Simulation summary

crystal, symmetry, case, theory, remark, Seebeck coefficient at 600 K (doping 1e+18 per cm³) [μV/K], Seebeck coefficient at 600 K (doping 1e+19 per cm³) [μV/K], Seebeck coefficient at 600 K (doping 1e+20 per cm³) [μV/K], Seebeck coefficient at 600 K (doping 1e+21 per cm³) [μV/K]
ordered HgTe₀.₇₅Se₀.₂₅, Pmn2₁, holes, r2SCAN+SOC, "The undoped crystal's own electrons and holes change the coefficient by 10 μV/K or more up to 10¹⁹ per cm³ at 300 K, up to 10²⁰ at 600 K and up to 10²⁰ at 900 K, and the second set's often at heavier doping and lower temperature too. Those values, of which some even have their sign reversed, hang on the gap, and on giving electrons and holes the same relaxation time. r2SCAN usually makes a gap too narrow. HSE06 gives these bands no gap", -65, -4, 152, 49